Calculated properties

| compound | space group | case | functional | result |
|---|---|---|---|---|
| CsHgCl₃ | P3₁21 | - | r2SCAN+rVV10 | shear modulus 7 GPa; tensile modulus 19 GPa |
| ZrSbO₃F₃ | R3 | - | DFT-r2SCAN | shear modulus 40 GPa; tensile modulus 83 GPa |
| In2TeS | Pm | - | r2SCAN+rVV10 | shear modulus 11 GPa; tensile modulus 28 GPa |
| Tl₂TiO₃ | Pnma | - | r2SCAN+rVV10 | shear modulus 15.8 GPa; tensile modulus 41.5 GPa |
| KWO₃ | Pm3̄m | - | DFT-PBE | shear modulus 124 GPa; tensile modulus 310 GPa |
| Heusler Rh₂MnSi | - | - | DFT-r2SCAN | shear modulus 74 GPa |
| RbCu₂I₃ | Cmcm | - | r2SCAN+rVV10 | shear modulus 8 GPa; tensile modulus 22 GPa |
| SrBr₂·H₂O | Pnma | - | r2SCAN+rVV10 | shear modulus 15 GPa; tensile modulus 40 GPa |
| Ag₂LaLuS₄ | P1̄ | - | DFT-r2SCAN | shear modulus 22 GPa; tensile modulus 59 GPa |
| CsAgO₂ | Cmcm | - | DFT-r2SCAN | shear modulus 11 GPa; tensile modulus 30 GPa |
| TbFeH₃ | Pm3̄m | spin polarisation off | DFT-PBE | shear modulus 45 GPa; tensile modulus 120 GPa |
| ScTiSb | I4/mmm | - | DFT-PBE | shear modulus 46 GPa; tensile modulus 119 GPa |
| Cs₃HgCd₂P₃ | Pmmn | - | r2SCAN+rVV10 | shear modulus 17 GPa; tensile modulus 42 GPa |
| TaCoB | Pnma | - | DFT-PBE | shear modulus 165 GPa; tensile modulus 415 GPa |
| Li₂TiF₆ (lithium hexafluorotitanate) | P3̄1m | - | DFT-r2SCAN | shear modulus 45.1 GPa; tensile modulus 111 GPa |
| Na2LiNbO4 | Pc | - | DFT-r2SCAN | shear modulus 20.6 GPa; tensile modulus 54 GPa |
| CaB₂O₄ (calcium metaborate) | C2 | - | DFT-r2SCAN | shear modulus 110 GPa; tensile modulus 271 GPa |
| ThOs₂B₂ | Fddd | - | DFT-r2SCAN | shear modulus 61 GPa; tensile modulus 168 GPa |
| Eu₃Ga₈ | Immm | - | DFT-r2SCAN | shear modulus 36.1 GPa; tensile modulus 89 GPa |
| La2Be3N2 | Cmmm | - | DFT-r2SCAN | shear modulus 54 GPa; tensile modulus 137 GPa |
| scheelite-type lutetium arsenate | - | - | DFT-r2SCAN | shear modulus 84 GPa; tensile modulus 216 GPa |
| delafossite cuprous chromite | - | - | r2SCAN+U | shear modulus 61 GPa; tensile modulus 163 GPa |
| LiScO₂ (lithium scandate) | R3̄m | - | DFT-r2SCAN | shear modulus 70 GPa; tensile modulus 176 GPa |
| Y4Pt3Hg | Pm | - | DFT-r2SCAN | shear modulus 30 GPa; tensile modulus 81 GPa |